DFT-r2SCAN predicts that Ga₂SSe₂ in Cc has a hull distance of 8 meV per atom, a cohesive energy of 3.47 eV/atom and a crystal density of 4.49 g/cm^3. DFT-r2SCAN predicts that BaCs₆F₈ in Fm3̄m has a hull distance of 34 meV per atom, a cohesive energy of 3.97 eV/atom and a crystal density of 4.17 g/cm^3. DFT-r2SCAN gives Na₂S₆Sc₂Te in C2/m a hull distance of 34 meV per atom, a cohesive energy of 4.18 eV/atom, a crystal density of 3.05 g/cm^3 and a formation energy with SOC of -1.429 eV/atom. r2SCAN+rVV10 gives AgBr₄Li in C2/c a hull distance of 45 meV per atom, a cohesive energy of 2.47 eV/atom and a crystal density of 4.54 g/cm^3. DFT-r2SCAN gives K₂O₆PuRb₃ in C2/m a hull distance of 0.0 meV per atom, a cohesive energy of 4.10 eV/atom, a crystal density of 4.91 g/cm^3 and a formation energy with SOC of -2.133 eV/atom. DFT-r2SCAN predicts that La₃N₄Y in P2/c has a hull distance of 44 meV per atom, a cohesive energy of 5.98 eV/atom and a crystal density of 6.61 g/cm^3. DFT-r2SCAN gives La3Sc5 in Cmmm a hull distance of 98 meV per atom, a cohesive energy of 3.89 eV/atom and a crystal density of 4.60 g/cm^3. DFT-r2SCAN gives CsSr2IO6 in R3 a hull distance of 69 meV per atom, a cohesive energy of 4.08 eV/atom, a crystal density of 4.89 g/cm^3 and a formation energy with SOC of -1.811 eV/atom. DFT-r2SCAN gives Al₄GdO₁₂Pr₃ in R32 a hull distance of 7 meV per atom, a crystal density of 6.86 g/cm^3 and a total magnetization excluding the 4f moments of praseodymium of 7 μB per formula unit. r2SCAN+rVV10 gives C15H17NO in P21 a hull distance of 217 meV per atom, a cohesive energy of 4.83 eV/atom and a crystal density of 1.27 g/cm^3. DFT-r2SCAN predicts that AmO₆Ti₂ in C2/m has a hull distance of 1 meV per atom, a cohesive energy of 6.44 eV/atom, a crystal density of 6.55 g/cm^3 and a formation energy with SOC of -3.290 eV/atom. DFT-r2SCAN predicts that Ce₃InS₆ in P2₁2₁2 has a hull distance of 0.0 meV per atom, a cohesive energy of 5.22 eV/atom and a crystal density of 5.16 g/cm^3. In experiments on it, the density is 5.18 g/cm³ (La3InS6 type, directly measured density).